Computed values

* Li7Nb12O24 (P-1, No. 2): PBEsol+DMFT at 600 K, paramagnetic DMFT mass enhancement 1.15, linear specific-heat coefficient γ (DMFT, per f.u.) 38.7 mJ/(mol K²), maximum root-mean-square z component of the instantaneous local moment in DMFT 1.52 μ_B, largest persistent on-site moment along one axis in the paramagnetic DMFT solution 0.16 μ_B, energy gap from paramagnetic DMFT 0.0 eV
* TlTcO3 (Pm-3m): PBEsol+DMFT at 600 K, paramagnetic DMFT mass enhancement 1.57, linear specific-heat coefficient γ (DMFT, per f.u.) 8.8 mJ/(mol K²), maximum root-mean-square z component of the instantaneous local moment in DMFT 1.87 μ_B, largest persistent on-site moment along one axis in the paramagnetic DMFT solution 0.61 μ_B, energy gap from paramagnetic DMFT 0.0 eV